First-principles data

crystal  symmetry  theory  result
La3 Si2 Zn3  Cmcm, orthorhombic  DFT-r2SCAN  electrons per atom (filled shells, Si 3p) 3.4; band centre from the Fermi level (filled shells, Si 3p) -2.20 eV
Ag2 Ga1 Ge1 La1  P4/nmm, tetragonal  DFT-r2SCAN  electrons per atom (filled shells, La 5d) 2.1; band centre from the Fermi level (filled shells, La 5d) -2.21 eV; electrons per atom (filled shells, La 4f) 0.2; band centre from the Fermi level (filled shells, La 4f) -1.62 eV; electrons per atom (filled shells, Ag 4d) 9.7; band centre from the Fermi level (filled shells, Ag 4d) -5.30 eV
FeAl4  C2/c  DFT-r2SCAN  electrons per atom (filled shells, Fe 3d) 7.2; band centre from the Fermi level (filled shells, Fe 3d) -2.30 eV; electrons per atom (filled shells, Al 3p) 2.1; band centre from the Fermi level (filled shells, Al 3p) -3.86 eV
Ca2RuIr3Ge4  P-4m2  DFT-r2SCAN  electrons per atom (filled shells, Ru 4d) 7.6; band centre from the Fermi level (filled shells, Ru 4d) -2.05 eV; electrons per atom (filled shells, Ir 5d) 8.2; band centre from the Fermi level (filled shells, Ir 5d) -2.97 eV; electrons per atom (filled shells, Ge 4s) 1.4; band centre from the Fermi level (filled shells, Ge 4s) -9.41 eV
MnCr2Ti3(PO4)6  P1  r2SCAN+U  electrons per atom (filled shells, P 3p) 1.0; band centre from the valence band top (filled shells, P 3p) -7.66 eV; electrons per atom (filled shells, O 2p) 5.0; band centre from the valence band top (filled shells, O 2p) -5.45 eV
La3NSe3  P21/c  r2SCAN+rVV10  electrons per atom (filled shells, Se 4p) 4.6; band centre from the valence band top (filled shells, Se 4p) -1.81 eV
ScHfCu2Al4  Amm2  DFT-r2SCAN  electrons per atom (filled shells, Al 3p) 2.5; band centre from the Fermi level (filled shells, Al 3p) -3.55 eV
Mg6Pb2Ge  Immm  DFT-r2SCAN  electrons per atom (filled shells, Pb 6s) 1.8; band centre from the valence band top (filled shells, Pb 6s) -9.36 eV; electrons per atom (filled shells, Pb 6p) 4.7; band centre from the valence band top (filled shells, Pb 6p) -2.43 eV; electrons per atom (filled shells, Ge 4s) 1.7; band centre from the valence band top (filled shells, Ge 4s) -8.89 eV